DFT results

crystal & symmetry & case & method & remark & result \\
\hline
zinc-blende BN & - & Mg–Mg defect pair (MgB–MgB) & HSE06 & - & total magnetic moment in charge state 0 2 μB; total magnetic moment in charge state -1 1 μB; total magnetic moment in charge state -2 0 μB \\
InGaZnO4 & P2/m & Si on Ga's site next to Sn on In's site, an ordered alloy & HSE06 & - & total magnetic moment in charge state +2 0 μB \\
CuAu-type InGaAs$_2$ & - & S–Te defect pair (SAs–TeAs), an ordered alloy & HSE06 & - & total magnetic moment in charge state +2 0 μB \\
m-HfO$_2$ & - & N–H defect pair (N$_{\mathrm{O}}$–H$_{\mathrm{i}}$) & HSE06 & the host may rearrange around N_O–H_i(+5); N_O–H_i(+5) may not be converged & total magnetic moment in charge state +5 1 μB \\
zinc-blende GaAs & F-43m & B on Ga's site next to Zn on Ga's site & HSE06 & - & total magnetic moment in charge state -1 0 μB \\
alpha-quartz SiO$_2$ & P3$_2$21 & As–As defect pair (AsSi–AsSi) & HSE06 & the host may rearrange around As_Si–As_Si(-2) & total magnetic moment in charge state -2 0 μB \\
zinc-blende GaP & - & Mg–O defect pair (MgGa–OP) & HSE06 & - & total magnetic moment in charge state 0 0 μB; total magnetic moment in charge state -1 1 μB; total magnetic moment in charge state -2 0 μB \\
β-Ga2O3 & C2/m & Be on Ga's site next to C on O's site & HSE06 & Be_Ga–C_O(+5) has rearranged away from the named sites; Be_Ga–C_O(+5) may not be converged & total magnetic moment in charge state +5 0 μB \\
2H-MoS2 & P63/mmc & vacancy of Mo next to a vacancy of Mo & HSE06 & v_Mo–v_Mo can rearrange into a lower defect; another spin is within 0.1 eV & total magnetic moment in charge state 0 2 μB \\
zinc-blende ZnSe & - & Li–vacancy defect pair (LiZn–VZn) & HSE06 & Li_Zn–v_Zn can rearrange into a lower defect & total magnetic moment in charge state 0 1 μB; total magnetic moment in charge state -1 0 μB; total magnetic moment in charge state -2 1 μB; total magnetic moment in charge state -3 0 μB \\
rhombohedral LaAlO$_3$ & R$\bar{3}$c & Sr–vacancy defect pair (SrLa–VAl) & HSE06 & the host may rearrange around Sr_La–v_Al(+1); a lower state of Sr_La–v_Al(+1) may be missing; a level of Sr_La–v_Al may be missing & total magnetic moment in charge state +1 1 μB \\
wurtzite ZnO & P6$_3$mc & N–Li defect pair (N$_{\mathrm{O}}$–Li$_{\mathrm{i}}$) & HSE06 & N_O–Li_i(+4) may not be converged & total magnetic moment in charge state +4 2 μB \\